Simulation summary

r²SCAN run on Ti4C3N (Pm-3m), neutral V(Ti), Ti-rich growth conditions, 3c site at fractional coordinates (0, 0.5, 0.5) finished: ΔEf = 6.9 eV
r²SCAN run on Bi2O3 (P-421c), neutral Bi vacancy, Bi-rich finished: ΔEf = 5.5 eV
PET-MAD-S 1.6 (machine-learned potential) run on ordered W0.5Mo0.5S0.5Te1.5 (Pm), neutral V(S) (next to 2 Mo and 1 W), 24-atom cell, μi = μi(pure element) (remark: doubtful: it includes the strain energy of another functional's geometry) finished: ΔEf = 3.6 eV
BLYP run on Fr2MgH4 (I4/mmm), neutral H interstitial, 35-atom cell, from the pure elements (remark: doubtful: it includes the strain energy of another functional's geometry) finished: ΔEf = 2.5 eV
r²SCAN run on Ga2AlN3 (P-4m2), neutral V(Ga) (site 1 of 3), 48-atom cell, μi = μi(pure element) (remark: doubtful: the cell, or its vacuum, may be too small for this result) finished: ΔEf = 7.1 eV
PBEsol run on ordered Ta0.5Nb1.5O5 (P1), neutral Ta(Nb) (site 3 of 3), 28-atom cell, μi = μi(pure element) (remark: doubtful: it relaxed to a cell whose proportions differ from the given one's by over 8%) finished: ΔEf = -0.6 eV
SevenNet-0 (machine-learned potential) run on Pt3TeS2Se3 (P3m1), neutral Se interstitial, 36-atom cell, from the pure elements (remark: doubtful: it includes the strain energy of another functional's geometry) finished: ΔEf = 2.0 eV
r²SCAN run on NbPtAl (F-43m), neutral V(Al), Al-rich finished: ΔEf = 4.3 eV
PBEsol run on SnGe6S3Te4 (Cm), neutral V(Ge) (3-fold site), 28-atom cell, μi = μi(pure element) finished: ΔEf = 0.5 eV
r²SCAN run on TaFe4In (F-43m), neutral In(Ta), 24-atom cell, μi = μi(pure element) finished: ΔEf = 0.8 eV
HSE06 run on ZnAl2Se4 (zinc aluminum selenide) (P-42m), neutral Se(i), 56-atom cell, μi = μi(pure element) (remark: doubtful: it includes the strain energy of another functional's geometry) finished: ΔEf = 2.4 eV
PET-MAD-S 1.6 (machine-learned potential) run on ordered Ta0.5Nb0.5Mo (Pmmm), neutral Ta(Mo) (next to 4 Mo and 4 Nb), 32-atom cell, μi = μi(pure element) finished: ΔEf = -0.1 eV
PBEsol run on In2AlAsSb2 (Pm), neutral Al vacancy (next to 2 As and 2 Sb), 24-atom cell, from the pure elements (remark: doubtful: it includes the strain energy of another functional's geometry) finished: ΔEf = 1.9 eV
LDA run on Ga7P3As4 (Imm2), neutral V(As) (site 1 of 4), 28-atom cell, μi = μi(pure element) (remark: doubtful: it includes the strain energy of another functional's geometry) finished: ΔEf = 3.3 eV
MACE-MPA-0 (machine-learned potential) run on Ca2Cu4ZnGe3 (P-4m2), neutral Cu vacancy (site 2 of 3), 30-atom cell, from the pure elements finished: ΔEf = 1.0 eV
MS-PBEl run on TaVSi2As2 (P4mm), neutral v(Si), 24-atom cell, μi = μi(pure element) (remark: doubtful: it includes the strain energy of another functional's geometry) finished: ΔEf = 2.0 eV
r²SCAN run on V2ReMoS8 (Pmm2), neutral S vacancy (next to 2 Re and 1 V), 24-atom cell, from the pure elements (remark: doubtful: it includes the strain energy of another functional's geometry) finished: ΔEf = 2.9 eV
PBEsol run on RhAg2In (P4/mmm), neutral V(Ag), 32-atom cell, μi = μi(pure element) finished: ΔEf = 0.9 eV
r²SCAN run on Nb3V (Fm-3m), neutral Nb vacancy (next to 4 Nb and 4 V), 32-atom cell, V-rich finished: ΔEf = 2.8 eV
PET-OMAD-S (machine-learned potential) run on Hf2PtSi2 (P4/mbm), neutral V(Pt), 40-atom cell, μi = μi(pure element) finished: ΔEf = 3.5 eV
HSE06 run on ScHfSb (P4/nmm), neutral Ar interstitial, 24-atom cell, from the pure elements (remark: doubtful: it includes the strain energy of another functional's geometry) finished: ΔEf = 5.5 eV
SevenNet-0 (machine-learned potential) run on YScO3 (yttrium orthoscandate) (R-3), neutral Sc(i), 40-atom cell, μi = μi(pure element) finished: ΔEf = 2.5 eV
MS-PBEl run on ordered In0.5Al0.5As0.5Sb0.5 (Pmmn), neutral In(As), 32-atom cell, μi = μi(pure element) (remark: doubtful: it includes the strain energy of another functional's geometry) finished: ΔEf = 0.2 eV
HSE06 run on BeAl2O4 (beryllium aluminium oxide) (Fd-3m), neutral V(O), O-rich finished: ΔEf = 7.1 eV
r²SCAN run on Nb2AlC MAX phase (P63/mmc), neutral C vacancy, C-rich finished: ΔEf = 2.5 eV
r²SCAN run on Zr3Al2O (P4132), neutral V(O), O-rich finished: ΔEf = 6.3 eV
LDA run on Ti4Ir3 (P-1), neutral Ir vacancy (site 3 of 3), 28-atom cell, Ti-rich (remark: doubtful: it includes the strain energy of another functional's geometry) finished: ΔEf = 0.9 eV
r²SCAN run on NaSr15Ir8Ta8O48 (P1), neutral V(O), O-rich finished: ΔEf = 3.7 eV
SevenNet-0 (machine-learned potential) run on PtAg5 (P4/mmm), neutral V(Ag) (site 2 of 3), platinum-rich, 24 atoms/cell finished: ΔEf = 0.7 eV
r²SCAN run on Ba2CN2BrI (Cm), neutral N-on-Br antisite, 28-atom cell, from the pure elements finished: ΔEf = 6.2 eV
r2SCAN+D3(BJ) run on ordered Cd0.875Zn0.125Se0.625Te0.375 (Pm), neutral Zn(Te) (site 3 of 3), 32-atom cell, μi = μi(pure element) finished: ΔEf = 3.2 eV
r2SCAN+rVV10 run on Fe8Co7Ni (I4/mmm), neutral Co vacancy (site 4 of 4), 32-atom cell, from the pure elements (remark: doubtful: it includes the strain energy of another functional's geometry) finished: ΔEf = 2.0 eV